Calculations on SbNbTe4 in Cmmm with DFT-LDA yield a unit cell volume of 381.0 Å³ and a number of formula units Z of 2.
Calculations on Au2GeTe2Se in Imm2 with r2SCAN+rVV10 yield a cell volume (12 atoms) of 337.0 Å³.
With r2SCAN+SOC, we obtain for RhPt2Cu4Ni in I4/mmm a volume of the unit cell of 203.4 Å³, a number of atoms in the cell of 16 and a volume per atom of 12.72 Å³.
With r2SCAN-L, we obtain for Hf2SiGeO8 in I-4m2 a unit cell volume of 268.1 Å³, a number of atoms in the cell of 24 and a volume per atom of 11.17 Å³.
Calculations on RuIr in P4/mmm with DFT (PBE) yield a unit cell volume of 28.24 Å³ and a number of formula units Z of 1.
Calculations on NbReMo2Se8 in Pmm2 with r2SCAN+D3(BJ) yield a volume of the unit cell (12 atoms) of 245.9 Å³ and a volume per atom of 20.49 Å³.
With r2SCAN meta-GGA, we obtain for Ru2AlAs in P4/mmm a unit cell volume of 53.92 Å³ and a number of atoms in the cell of 4.
Calculations on L12 Pt3In with MS2 yield a unit cell volume of 63.18 Å³ and a number of atoms in the cell of 4.
Calculations on Cr2ThO6 in Fddd with r2SCAN+rVV10 yield a volume of the conventional unit cell (Z = 8) of 857.5 Å³ and a volume per atom of 11.91 Å³.
With SevenNet-l3i5 (machine-learned potential), we obtain for PdIn in Pm-3m a conventional cell volume (2 atoms) of 36.23 Å³.
Calculations on Ti8Co2ZnC8 in I4/mmm with r2SCAN meta-GGA yield a volume of the conventional unit cell (38 atoms) of 398.6 Å³.
With HSE06 hybrid DFT, we obtain for Sr2Ca2P2S in I4/mmm a conventional cell volume (Z = 2) of 407.4 Å³ and a volume per atom of 29.10 Å³.
With r2SCAN+U+rVV10, we obtain for Rb2CuMnCl6 in R-3m a unit-cell volume (hexagonal axes, 60 atoms) of 1424 Å³.
Calculations on Ge7Si4C3 in R3m with r2SCAN meta-GGA yield a unit cell volume (hexagonal axes) of 722.4 Å³ and a number of atoms in the cell of 42.
With r2SCAN meta-GGA, we obtain for La2CoGa7 in P-4m2 a unit cell volume of 195.9 Å³ and a number of formula units Z of 1.
Calculations on Y3IrNi2Al3 in P-62m with r2SCAN meta-GGA yield a unit cell volume (9 atoms) of 167.3 Å³ and a volume per atom of 18.59 Å³.
Calculations on Ti2Ta2N3 in I4/mmm with HSE06 hybrid DFT yield a unit cell volume of 155.4 Å³ and a number of formula units Z of 2.
Calculations on cubic PbHfO3 with PET-OMAD-S (machine-learned potential) yield a unit cell volume of 69.38 Å³, a number of atoms in the cell of 5 and a volume per atom of 13.88 Å³.
Calculations on WZn3As4 in P-1 with r2SCAN+rVV10 yield a volume of the conventional unit cell of 1182 Å³, a number of atoms in the cell of 64 and a volume per atom of 18.47 Å³.
Calculations on rutile MnF2 in P42/mnm with BEEF-vdW yield a cell volume (6 atoms) of 83.52 Å³.
Calculations on HfSnSiGeO8 in I-4m2 with MACE-MPA-0 (machine-learned potential) yield a unit cell volume (24 atoms) of 274.1 Å³.
Calculations on Co in Fm-3m with DFT (PBE) (remark: doubtful) yield a volume of the conventional unit cell (4 atoms) of 41.04 Å³.
Calculations on Sc3CuS3TeSe in P-6 with DFT (PBE) yield a unit-cell volume (Z = 1) of 282.5 Å³ and a volume per atom of 31.39 Å³.
With CHGNet 0.3.0 (machine-learned potential), we obtain for galena (PbS) a cell volume of 217.2 Å³ and a number of formula units Z of 4.